First-principles data

When C₁₄H₈Cl₃N₃O₅Pb [P1̄, no. 2] is calculated with r²SCAN+rVV10, the energy above hull (E_hull) is 399 meV per atom, the E_coh is 5.02 eV/atom, the mass density is 2.52 g cm⁻³ and the E_form (SOC) is -0.236 eV/atom.

We ran r²SCAN with HSE06 band edges on H in an interstitial position in YCuW₂O₈ [P1̄, no. 2] and found that its N_unpaired (q = +1) is 0.00, its N_unpaired (q = 0) is 1 and its N_unpaired (q = -1) is 0.00.

When cubic LiCl (100) covered by C49 ZrSi₂ (010) is calculated with r²SCAN+rVV10 (remark: this method failed a lab check: work of separation), the work of interfacial separation is 1.14 J/m2.

We ran r²SCAN+U on LiFeGe₂O₆ [C2/c, no. 15] (for T = 300 K) and found that its frequency below which phonons contribute 50% of κ_L in 100 nm grains is 81 cm⁻¹ and its frequency below which phonons contribute 90% of κ_L in 100 nm grains is 203 cm⁻¹.

We ran r²SCAN+rVV10 on cubic Th₃P₄ (100) covered by cubic MgSe (100) and found that its work of interfacial separation is 0.95 J/m2, its shortest interfacial contact distance is 2.57 angstrom and its interface dipole is 0.28 eV.

When CaMnSi2O6 [C2/c] is calculated with r²SCAN+U, the max. atomic moment is 4.22 μ_B, the saturation magnetisation μ_0M_s is 0.00 T and the ferromagnetic stabilization energy relative to the lowest competing magnetic order is -9 meV per magnetic atom.

When diamond cubic Si [Fd-3m] is calculated with hybrid DFT (HSE06), the enthalpy of formation is 0.0 eV/atom.

When Hf₂ZrNi₄Ge₄ [Immm, no. 71] is calculated with DFT (r2SCAN), the nearest-neighbour bond length d(Ni–Ge) is 2.37 angstrom, the nearest-neighbour bond length d(Zr–Ge) is 2.74 angstrom and the nearest-neighbour bond length d(Hf–Ge) is 2.81 angstrom.

When La2Pd4InP3 [P-4m2] is calculated with DFT (r2SCAN), the enthalpy of formation is -1.0 eV/atom.

We ran r²SCAN+rVV10 on C₁₀H₁₀FeN₁₂O₂ [P2₁/c, no. 14] and found that its energy above hull (E_hull) is 255 meV per atom, its E_coh is 4.89 eV/atom and its mass density is 1.97 g cm⁻³.

When Cs₅CuAs₂ [R3̄m, no. 166] is calculated with DFT-PBEsol, the elastic tensor component C33 is 42.45 GPa, the elastic tensor component C44 is 4.06 GPa, the ω_max(Γ) of the simulation cell is 264.9 cm⁻¹, the Poisson's ratio (Voigt–Reuss–Hill average) is 0.332, the polycrystalline longitudinal sound velocity is 2.270 km/s and the speed of sound (shear waves, polycrystal) is 1.139 km/s.

When Mn2CoPo3 [P63/mcm] is calculated with DFT (r2SCAN), the net spin moment is 0.0 Bohr magnetons per atom.